DFT results

Formula & Space group & Functional & Result \\
\hline
Ti₃TaSe₈ & P3̄m1 & r2SCAN+rVV10 & cell volume (Z = 1) 265.7 Å³ \\
HfVSe₄ & P4/mmm & PBE+rVV10L & unit cell volume 129.9 Å³; number of formula units Z 1; volume per atom 21.65 Å³ \\
IrRhCo2 & P2/m & GGA-PBEsol & volume of the unit cell (Z = 1) 50.92 Å³; volume per atom 12.73 Å³ \\
HfGeSi₂O₈ & R3m & GGA-PBE & volume of the unit cell (hexagonal axes) 762.6 Å³; number of atoms in the cell 36; volume per atom 21.18 Å³ \\
Mo₃PtS₈ & P6̄m2 & PBE+D3(BJ) & unit-cell volume (12 atoms) 210.0 Å³; volume per atom 17.50 Å³ \\
WMo₂Se₆ & P6̄m2 & rev-vdW-DF2 & unit cell volume (9 atoms) 190.6 Å³ \\
InGa₃N₄ & Cm & revPBE & unit cell volume 211.4 Å³; number of formula units Z 2 \\
Sr2Sc2Si2PN5 & P1 & r²SCAN & unit cell volume 183.7 Å³; number of atoms in the cell 12 \\
K3Cr2V2F13 & I4/mmm & r²SCAN & cell volume 512.8 Å³; number of formula units Z 2; volume per atom 12.82 Å³ \\
RuWO₅ & I4mm & SevenNet-0 (machine-learned potential) & cell volume (Z = 2) 247.5 Å³ \\
C₉H₁₀N₄O₃ & P1̄ & r2SCAN+rVV10 & unit-cell volume 490.9 Å³; number of formula units Z 2; volume per atom 9.440 Å³ \\
La₂Co₄SnGe₃ & P4mm & r²SCAN & volume of the conventional unit cell 180.1 Å³; number of atoms in the cell 10; volume per atom 18.01 Å³ \\
GaAlN₂ & P3m1 & GGA-PBEsol & cell volume 43.68 Å³; number of formula units Z 1 \\
MnRu₃ & Cmmm & GGA-PBE & cell volume (8 atoms) 111.3 Å³ \\
SrB₂S₄ & P2₁/c & r²SCAN & unit-cell volume (28 atoms) 532.0 Å³ \\
LiSi₂N₃ & Cmc2₁ & LDA & cell volume V (24 atoms) 227.3 Å³ \\